Computed values

| Crystal | Space group | System | Functional | (0/1+) thermodynamic transition level above the valence band edge [eV] | (0/1+) thermodynamic transition level below the conduction band edge [eV] | (1-/0) thermodynamic transition level above the valence band edge [eV] | (1-/0) thermodynamic transition level below the conduction band edge [eV] |
|---|---|---|---|---|---|---|---|
| Cu6Zn3Sn3Se4S8 | Cm | H_i defect | r2SCAN with HSE06 band edges | 0.92 | 0.01 | 0.92 | 0.01 |